First-principles data

r²SCAN+U predicts that NpAcYO₆ (space group #163) has a calculated bandgap energy of 2.85 eV.

HSE06 gives FeK₂O₄ (space group #62) a calculated bandgap energy of 3.51 eV.

r2SCAN predicts that RhSrGeSi₂ (space group #107) has a calculated bandgap energy of 0.00 eV.

r2SCAN predicts that Sr₄Sb₂O (space group #107) ((001) biaxial strain, ε = +2.4%) has a calculated bandgap energy of 1.29 eV.

r2SCAN predicts that PtRh₂Mg₅ (space group #55) has a calculated bandgap energy of 0.00 eV.

HSE06 gives NaV6O11 (space group Cmc21) a calculated bandgap energy of 1.42 eV.

HSE06 predicts that KCa₂(HPO₄)(H₂PO₄)₃·2H₂O (space group #1) has a calculated bandgap energy of 7.22 eV.

r2SCAN gives NiPt₂Si₃ (space group #160) a calculated bandgap energy of 0.00 eV.